DFT results

We ran r²SCAN+rVV10 on C13H16O4 (P-1, triclinic) and found that its electron mass (at 2° from c) is 5.6 m_e and its electron mass (at 11° from the normal to the bc plane) is 34 m_e.
When Ba2Ni(BO3)2 (R-3m, rhombohedral) is calculated with r²SCAN+U, the electron mass (in the ab plane) is 2.8 m_e and the electron mass (along c) is 3.7 m_e.
When SnNb2O6 (tin niobate) (R3m, rhombohedral) is calculated with r²SCAN, the electron mass (in the ab plane) is 4.7 m_e.
We ran r²SCAN on Ba2YTaO6 (I4/m) and found that its electron mass (in the ab plane) is 0.90 m_e and its electron mass (along c) is 0.50 m_e.
When the cesium potassium palladium sulfide CsKPdS2 (Imm2, orthorhombic) is calculated with r²SCAN+rVV10, the electron mass (along a) is 0.66 m_e, the electron mass (along b) is 1.1 m_e and the electron mass (along c) is 8.8 m_e.
We ran r²SCAN+rVV10 on the rubidium copper scandium chloride RbCuScCl6 (C2, monoclinic) and found that its electron mass (at 3° from [101]) is 7.3 m_e, its electron mass (along b) is 8.9 m_e and its electron mass (along [10−1]) is 23 m_e.
When Cs2Pd(SeO3)2 (C2/m, monoclinic) is calculated with r²SCAN, the electron mass (along c) is 0.61 m_e, the electron mass (along b) is 1.9 m_e and the electron mass (normal to the bc plane) is 29 m_e.
We ran r²SCAN+rVV10 on the francium cerium copper sulfide FrCeCuS3 (Cmcm, orthorhombic) and found that its electron mass (along a) is 12 m_e and its electron mass (along c) is 44 m_e.
We ran r²SCAN+rVV10 on C16H13NO7Zn (P-1, triclinic) and found that its electron mass (at 5° from c) is 3.8 m_e, its electron mass (at 10° from [1−10]) is 15 m_e and its electron mass (at 8° from [110]) is 33 m_e.
When CaNiCrO(PO4)2 (Pnma) is calculated with r²SCAN+U, the electron mass (along b) is 7.3 m_e.
We ran r²SCAN+U on Cr4OF11 (P2, monoclinic) and found that its electron mass (along c) is 1.6 m_e, its electron mass (normal to the bc plane) is 18 m_e and its electron mass (along b) is 35 m_e.
When KVPS5 (C2/m) is calculated with r²SCAN+rVV10, the electron mass (along b) is 1.7 m_e.
When the potassium strontium manganese bromide KSr2MnBr8 (P2/m, monoclinic) is calculated with r²SCAN+U+rVV10, the electron mass (normal to the bc plane) is 7.4 m_e and the electron mass (along b) is 43 m_e.
We ran r²SCAN+rVV10 on BiAlSeCl4 (I-4) and found that its electron mass (in the ab plane) is 1.9 m_e and its electron mass (along c) is 6.0 m_e.
We ran r²SCAN+U on CaMn2O4 (Pbcm) and found that its electron mass (along c) is 1.7 m_e, its electron mass (along b) is 3.8 m_e and its electron mass (along a) is 4.3 m_e.
We ran r²SCAN+rVV10 on the cesium calcium arsenide CsCaAs (P4/nmm, tetragonal) and found that its electron mass (in the ab plane) is 0.45 m_e and its electron mass (along c) is 1.1 m_e.